Calculated properties

| crystal | symmetry | system | theory | remark | result | experiment |
|---|---|---|---|---|---|---|
| CoPdO4 (cobalt palladium oxide) | P21/c | - | r2SCAN+U | - | DOS(E_F) 0.49 per eV per atom | - |
| TiRhIrCu intermetallic | Pmmm | - | r²SCAN | - | product of resistivity and electron mean free path along the least favourable axis 18.5 ×10⁻¹⁶ Ω m²; transport spin polarization -17 % | - |
| amorphous ZrO2–HfO2 (67 mol% ZrO2, 33 mol% HfO2) | - | - | r2SCAN+rVV10 | a learned potential made the glass | harmonic specific heat at 500 K 0.440 J g⁻¹ K⁻¹; harmonic specific heat at 600 K 0.455 J g⁻¹ K⁻¹ | - |
| Ag2Al2SeS3 | C2 | (20-1) surface, ending in Ag over S, from the bulk band edges | HSE | - | surface electron affinity χ 3.53 eV | - |
| WTiNb2O8 (tungsten titanium niobium oxide) | Cm | - | TM | - | density of electronic states g(E) within roughly 0.4 eV on either side of the Fermi level 0.232 states/eV per atom | - |
| AgAlSe2 (silver aluminium selenide) | P42/m | - | r2SCAN+D3(BJ) | doubtful: it includes the strain energy of another functional's geometry | E_form -0.61 eV per atom | - |
| β-silicon carbide | - | Ba atom occupying a Si lattice site, growth conditions giving the lowest defect formation energy | r2SCAN with HSE06 band edges | - | formation energy at the VBM for charge state +3 8.54 eV; formation energy at the VBM for charge state +2 7.56 eV; formation energy at the VBM for charge state +1 8.52 eV; formation energy at the VBM for charge state 0 9.98 eV; formation energy at the VBM for charge state -1 11.89 eV; formation energy at the VBM for charge state -2 14.43 eV | - |
| SrO2 (strontium peroxide) | C2/c | - | r2SCAN with HSE06 band edges | only lower bounds | p-type doping limit above the VBM 0.09 eV | - |
| L12 Ni3Ge | Pm-3m | (311) surface, 5.3 Å film | WC | - | calculated E_gap 0.00 eV | - |
| Ca2Y3Pt2 intermetallic | C2/m | - | r²SCAN | metallic, and in good metals electrons carry most of the heat | ratio of bulk to shear moduli (K/G) 1.85; compressional wave velocity 3.62 km s⁻¹; shear wave velocity 2.03 km s⁻¹; mean sound velocity v_m 2.26 km s⁻¹; Debye temperature θ_D 221 K; minimum lattice thermal conductivity 0.46 W/(m K) | - |
| ordered Cd0.75Zn0.25Te | P-43m | hole-type charge carriers | PBEsol on HSE06 bands+SOC | - | μ_drift (300 K) 110 cm²/Vs; weighted mobility (T = 300 K) 84 cm²/Vs; diffusion constant at room temperature 2.8 cm²/s; transport lifetime τ_tr at room temperature 35 fs; acoustic phonon contribution to resistivity (to the nearest 5%) 10; conductivity effective mass at room temperature 0.55 m_e | - |
| austenite (iron) | - | - | r²SCAN | - | magnetization 2.70 T; spin polarisation P(E_F) -65 % | Fe (fcc, Fm-3m): saturation moment per atom 2.5 μB (film, metastable fcc, epitaxial, high-spin, lattice constant 3.65 A) |
| LiAgPa2S6 | R3 | - | r²SCAN | - | distance to the convex hull 36 meV/atom; cohesive energy per atom 4.97 eV per atom; density ρ 5.48 g/cm^3; formation enthalpy with spin-orbit coupling -1.484 eV per atom | - |
| CaPd3Ti4O12 (calcium palladium titanium oxide) | Im-3 | - | r2SCAN+SOC | The undoped crystal's own electrons and holes change the coefficient by 10 μV/K or more up to 10¹⁹ per cm³ at 600 K and up to 10²⁰ at 900 K, and the second set's often at heavier doping and lower temperature too. Those values, of which some even have their sign reversed, hang on the gap, and on giving electrons and holes the same relaxation time. r2SCAN usually makes a gap too narrow. HSE06 gives these bands a gap of 2.12 eV; The holes are so heavy that they may hop rather than move in bands, which the calculation assumes | number density of carriers of each sign without doping at 600 K 5.5e+17 cm^-3; number density of carriers of each sign without doping at 900 K 1.4e+19 cm^-3 | - |
| ordered AgTe0.5S1.5 | Cc | - | r²SCAN | signs depend on the cell's orientation | e31 0.44 C m⁻²; e32 0.47 C m⁻²; e33 0.51 C m⁻²; e35 -0.07 C m⁻² | - |
| ZrO2(CO2) | C2 | - | r2SCAN+rVV10 | - | net magnetization 0.00 μ_B/atom | - |